Simulation summary

Formula  Space group  System  Method  Spin splitting of the conduction band minimum from G0W0 on top of r2SCAN+U [eV]  Spin splitting ΔE_VBM (G₀W₀/r²SCAN+U) [eV]
VIn3O6  #148  start: r²SCAN+U  G₀W₀@r²SCAN+U  0.09  2.68